r2SCAN gives Co<sub>3</sub>Ga<sub>2</sub>Al<sub>2</sub> (space group R-3m) a mean Bader basin volume (Co) of 16.3 Å³, a mean Bader basin volume (Ga) of 14.8 Å³ and a mean Bader basin volume (Al) of 5.9 Å³.
r2SCAN predicts that LaPdZn (space group Pnma) has a mean Bader basin volume (La) of 22.4 Å³, a mean Bader basin volume (Pd) of 24.4 Å³ and a mean Bader basin volume (Zn) of 17.8 Å³.
r2SCAN+rVV10 gives RbHg<sub>2</sub>Se<sub>2</sub>I (space group Cmcm) a mean Bader basin volume (Rb) of 29.1 Å³, a mean Bader basin volume (Hg) of 28.9 Å³, a mean Bader basin volume (Se) of 35.3 Å³ and a mean Bader basin volume (I) of 56.9 Å³.
r2SCAN gives Na<sub>2</sub>Sc<sub>2</sub>TeS<sub>6</sub> (space group C2/m) a mean Bader basin volume (Na) of 9.5 Å³, a mean Bader basin volume (Sc) of 10.2 Å³, a mean Bader basin volume (Te) of 18.8 Å³ and a mean Bader basin volume (S) of 31.5 Å³.
r2SCAN+rVV10 gives CaAs (space group P-62m) a mean Bader basin volume (Ca) of 14.7 Å³ and a mean Bader basin volume (As) of 37.3 Å³.
r2SCAN gives Ti<sub>2</sub>FeRh (space group P4/mmm) a mean Bader basin volume (Ti) of 9.8 Å³, a mean Bader basin volume (Fe) of 16.3 Å³ and a mean Bader basin volume (Rh) of 20.6 Å³.
r2SCAN gives Sc8Mo (space group I4/mmm) a mean Bader basin volume (Sc) of 19.9 Å³ and a mean Bader basin volume (Mo) of 45.8 Å³.
r2SCAN predicts that YNi<sub>2</sub>Al (space group P6<sub>3</sub>/mmc) has a mean Bader basin volume (Y) of 15.5 Å³, a mean Bader basin volume (Ni) of 20.5 Å³ and a mean Bader basin volume (Al) of 9.6 Å³.
r2SCAN+U+rVV10 gives RbLiMn<sub>2</sub>Cl<sub>6</sub> (space group C2/c) a mean Bader basin volume (Rb) of 26.5 Å³, a mean Bader basin volume (Li) of 3.6 Å³, a mean Bader basin volume (Mn) of 14.5 Å³ and a mean Bader basin volume (Cl) of 35.6 Å³.
r2SCAN+rVV10 predicts that Rb3BrF2 (space group Immm) has a mean Bader basin volume (Rb) of 27.5 Å³, a mean Bader basin volume (Br) of 46.6 Å³ and a mean Bader basin volume (F) of 19.1 Å³.
r2SCAN predicts that HfH2S (space group R3m) has a mean Bader basin volume (Hf) of 11.3 Å³, a mean Bader basin volume (H) of 5.6 Å³ and a mean Bader basin volume (S) of 21.2 Å³.
r2SCAN predicts that Nb<sub>2</sub>RhPd (space group P4/mmm) has a mean Bader basin volume (Nb) of 14.0 Å³, a mean Bader basin volume (Rh) of 17.9 Å³ and a mean Bader basin volume (Pd) of 17.4 Å³.
r2SCAN gives Pd4CuSb (space group Cmmm) a mean Bader basin volume (Pd) of 16.2 Å³, a mean Bader basin volume (Cu) of 11.3 Å³ and a mean Bader basin volume (Sb) of 15.9 Å³.
r2SCAN predicts that FeSbSe (space group P2<sub>1</sub>/c) has a mean Bader basin volume (Fe) of 11.5 Å³, a mean Bader basin volume (Sb) of 22.0 Å³ and a mean Bader basin volume (Se) of 20.5 Å³.
r2SCAN+rVV10 predicts that Sr<sub>3</sub>PtP<sub>2</sub> (space group Pnma) has a mean Bader basin volume (Sr) of 20.4 Å³, a mean Bader basin volume (Pt) of 27.3 Å³ and a mean Bader basin volume (P) of 33.8 Å³.
r2SCAN predicts that Sc6Fe2Zn (space group Immm) has a mean Bader basin volume (Sc) of 15.2 Å³, a mean Bader basin volume (Fe) of 27.8 Å³ and a mean Bader basin volume (Zn) of 34.1 Å³.
r2SCAN predicts that Mg<sub>3</sub>CuAu<sub>12</sub> (space group P4/mmm) has a mean Bader basin volume (Mg) of 5.6 Å³, a mean Bader basin volume (Cu) of 11.7 Å³ and a mean Bader basin volume (Au) of 20.3 Å³.
r2SCAN+rVV10 gives C<sub>8</sub>H<sub>8</sub>OS<sub>2</sub> (space group P-1) a mean Bader basin volume (C) of 9.2 Å³, a mean Bader basin volume (H) of 6.5 Å³, a mean Bader basin volume (O) of 15.7 Å³ and a mean Bader basin volume (S) of 25.0 Å³.
r2SCAN predicts that TiTcFeSb (space group F-43m) has a mean Bader basin volume (Ti) of 9.5 Å³, a mean Bader basin volume (Tc) of 17.6 Å³, a mean Bader basin volume (Fe) of 13.2 Å³ and a mean Bader basin volume (Sb) of 17.9 Å³.
r2SCAN+rVV10 predicts that C<sub>14</sub>H<sub>16</sub>N<sub>2</sub>OPd (space group P-1) has a mean Bader basin volume (N) of 11.7 Å³, a mean Bader basin volume (H) of 6.5 Å³, a mean Bader basin volume (Pd) of 19.8 Å³, a mean Bader basin volume (C) of 9.8 Å³ and a mean Bader basin volume (O) of 17.1 Å³.
r2SCAN gives MnZr<sub>4</sub>S<sub>8</sub> (space group R-3m) a mean Bader basin volume (Mn) of 11.5 Å³, a mean Bader basin volume (Zr) of 12.7 Å³ and a mean Bader basin volume (S) of 27.1 Å³.
r2SCAN gives Rh<sub>5</sub>AuAl<sub>4</sub> (space group P4/mmm) a mean Bader basin volume (Rh) of 20.0 Å³, a mean Bader basin volume (Au) of 17.7 Å³ and a mean Bader basin volume (Al) of 4.9 Å³.
r2SCAN+rVV10 gives monoclinic BiLiKCl5 (space group C2/c) a mean Bader basin volume (K) of 22.5 Å³, a mean Bader basin volume (Li) of 3.7 Å³, a mean Bader basin volume (Bi) of 20.2 Å³ and a mean Bader basin volume (Cl) of 36.0 Å³.
r2SCAN+rVV10 gives C<sub>15</sub>H<sub>9</sub>Br<sub>2</sub>NO<sub>3</sub> (space group P-1) a mean Bader basin volume (C) of 10.2 Å³, a mean Bader basin volume (H) of 6.5 Å³, a mean Bader basin volume (O) of 15.4 Å³, a mean Bader basin volume (N) of 7.3 Å³ and a mean Bader basin volume (Br) of 37.0 Å³.